Calculated properties

crystal, space group, method, result
tetragonal GaPaO4, I41/a, HSE06, net moment 0.00 μB/formula unit
rhombohedral KTl, R32, r²SCAN, total magnetic moment 0.00 μB/formula unit
Zn11SiTe8Se4, P1, r2SCAN+rVV10, net magnetic moment 0.00 μB per formula unit
orthorhombic Fe5NiPt6, Cmmm, r²SCAN, net moment 19.62 μB/formula unit